Computed values

diamond cubic silicon, S_Si-Sb_Si associate by HSE → binding energy (positive if they attract) (S_Si(0) + Sb_Si(+1) → S_Si–Sb_Si(+1)) 1.03 eV, binding energy (positive if they attract) (S_Si(0) + Sb_Si(+1) + e⁻ → S_Si–Sb_Si(0)) 1.12 eV
schafarzikite-type zinc antimonite, Sn_Sb by r2SCAN with HSE06 band edges → transition level above valence band (0/-1) 1.50 eV, transition level below conduction band (0/-1) 2.12 eV
InRhSc (space group P6̄2m, hexagonal) by r²SCAN → energy of formation -0.76 eV/atom
Bi₂SnZr₆ (space group P6̄2m, hexagonal) by r²SCAN → unscreened plasma energy of free electrons 1.64 eV, lowest plasmon 16.33 eV, plasmonic quality −ε1/ε2 at 633 nm 0.48, sunlight absorbed by an opaque piece 45 %, daylight through a 10 nm film 37 %, width of hyperbolic range 0.00 eV
CuPt₂Co (space group Pmmm, orthorhombic) by r2SCAN with spin–orbit coupling → orbital moments (spins along a, Pt) 0.054 μB
Pnma GeSe(100) on C2/c Lu2SiO5(11-1) by r2SCAN+rVV10 with HSE06 band edges → valence offset (film less substrate) 3.53 eV, conduction offset (film less substrate) -1.65 eV
InFe₄BaO₇ (space group P2₁, monoclinic) by r2SCAN+U → electron density of states mass 0.25 m_e, effective density of conduction states at 300 K 3.1e+18 per cm³, distance to the next conduction band of its spin 1.24 eV, distance to the conduction bottom of the other spin 0.16 eV, hole mass 24 m_e, hole density of states mass 16 m_e
HfZr2Ge (space group P42/n), (210) surface by GGA-PBEsol → work function 3.82 eV
GaRh₅Sc₂ (space group Pbam, orthorhombic) by r²SCAN → states at the Fermi level 0.68 per eV per atom
bismuth copper oxyselenide (BiCuOSe) (space group P4/nmm, tetragonal), Pb_Bi by HSE → transition level above valence band (0/-1) 0.00 eV, transition level below conduction band (0/-1) 1.13 eV
TmLiCs₂Br₆ (space group Fm3̄m, cubic) by r2SCAN+rVV10 shifted to the HSE06 gap → onset of direct absorption at 10 per μm 5.88 eV, direct absorption at 589 nm 0.00 per μm, efficiency of an ideal solar cell 0.5 μm thick by direct absorption 0.0 %
IrMgBa₃O₆ (space group R3̄c, rhombohedral) by r²SCAN → nearest neighbours (Ir–O) 2.04 Å, nearest neighbours (Mg–O) 2.18 Å, nearest neighbours (Ba–O) 2.63 Å
YRh/Si(111) stack by r²SCAN → interface energy -0.52 J/m²
SnB₂O₃F₂ (space group P31m, trigonal), at 300 K by r2SCAN+rVV10 → lattice thermal conductivity within one 100 nm grain (a) 8.5 W/(m K), lattice thermal conductivity within one 100 nm grain (b) 8.5 W/(m K), lattice thermal conductivity within one 100 nm grain (c) 2.0 W/(m K)
Y3Mg2CrS8 (space group R-3m) by r²SCAN → shear modulus 27 GPa, Young's modulus 72 GPa
Au₃MgCa₃ (space group Cmcm, orthorhombic) by r²SCAN → colour CIELAB (L*) 85, colour CIELAB (a*) 2, colour CIELAB (b*) 1, colour CIELAB (C*) 2